At the MACE-MPA-0 (machine-learned potential) level, Nb2CrMn3 [P4/mmm] shows a unit cell volume of 81.73 Å³ and a number of atoms in the cell of 6.
According to optB86b-vdW, Ge$_2$SSe$_2$Te [P3m1, no. 156] has a unit cell volume of 140.1 Å³ and a number of formula units Z of 1.
According to r²SCAN, La$_2$MgTcO$_6$ [P2$_1$/c, no. 14] has a unit cell volume (Z = 2) of 250.8 Å³.
At the GGA-PBEsol level, antiperovskite Sc$_3$AlC [Pm$\bar{3}$m, no. 221] shows a unit cell volume of 89.15 Å³ and a number of atoms in the cell of 5.
At the r²SCAN level, SrAgGa [P6$_3$/mmc, no. 194] shows a unit cell volume (Z = 2) of 155.3 Å³ and a volume per atom of 25.88 Å³.
According to HSE, AgCuHgSnTe$_4$ [I$\bar{4}$, no. 82] has a unit cell volume (16 atoms) of 514.2 Å³ and a volume per atom of 32.14 Å³.
According to r²SCAN, AlIn$_2$Se$_2$S$_2$ [C2/m, no. 12] has a unit cell volume of 309.9 Å³ and a number of atoms in the cell of 14.
At the GGA-PBEsol level, ZnHgSe$_2$ [Cm, no. 8] shows a unit cell volume of 407.5 Å³ and a number of formula units Z of 4.